First-principles data

## In3TaO7 in P-1
hybrid DFT (HSE06) results
computed minimum vertical gap between the valence and conduction bands: 3.10 eV
computed band gap with SOC: 3.09 eV
computed lowest direct bandgap including spin-orbit interaction: 3.09 eV

## Ra2LuRuO6 in Fm-3m
DFT (r2SCAN) results
magnitude of m_s(Ru) with SOC: 1.55 μ_B

## SiO2 in C2/c, (11-2) surface, ending in O over O, from the bulk band edges
hybrid DFT (HSE06) results
conduction band minimum below the vacuum level: 2.03 eV
experiment: SiO2 (amorphous): surface electron affinity 0.9 eV (298 K)

## Pt3RhCu2Al6 in I4mm
PET-OMat-S (machine-learned potential) results
frequency of the lowest Γ-point optical mode (negative values denote imaginary frequencies): 39.73 1/cm

## CoSiO4 in I-4
hybrid DFT (HSE06) results
magnetic moment per atom: 0.00 Bohr magnetons per atom

## YFe4Si2 in Pnnm
DFT (r2SCAN) results
average partial charge on yttrium by Bader partitioning: 1.67 e
average partial charge on iron by Bader partitioning: -0.06 e
average partial charge on silicon by Bader partitioning: -0.71 e

## cubic CuBr(110)/cubic Ge(110) junction
r²SCAN+rVV10 results
remark: not checked against measurements
valence band lineup (film measured from the substrate): -0.34 eV
conduction band lineup (film measured from the substrate): 0.16 eV
experiment: the interface of Ge with CuBr: valence band offset 0.7 eV (in size, photoemission), conduction band offset 1.6 eV (CuBr's edge is the higher, photoemission)

## CsAg2HgF8 in P-1
hybrid DFT (HSE06) results
computed E_gap: 0.00 eV